Simulation summary

When Co$_2$Ge (dicobalt germanide) (space group Pnma, orthorhombic) is calculated with r²SCAN+DMFT at 600 K with a fixed double counting, paramagnetic, from the conductivity under 0.5 eV, the DMFT plasma energy from the partial conductivity sum rule with a cutoff of 0.5 eV is 3.76 eV.

We ran r²SCAN+DMFT at 600 K with no U on the anions, paramagnetic, from the conductivity under 0.5 eV on Ti$_4$Sr$_4$O$_{11}$ (space group Amm2, orthorhombic) and found that its DMFT plasma energy from the partial conductivity sum rule with a cutoff of 0.5 eV is 1.85 eV.